| Formula | Space group | Case | Functional | Remark | Result |
|---|---|---|---|---|---|
| melt-quenched amorphous O60Ga40 | - | Mg-on-Ga substitution | HSE | this method failed its lab check; a learned potential made the glass | standard deviation over sites of the transition level above valence band (0/-1) 0.09 eV |
| BeHgZn2S4 | R3m | - | CAM-B3LYP | - | theoretical band gap 5.3 eV |